First-principles data

compound & space group & functional & volume of the unit cell (Z = 3) [Å³] \\
\hline
Rh$_{2}$CaAs$_{2}$ & P3$_{2}$21 & r²SCAN & 294.6 \\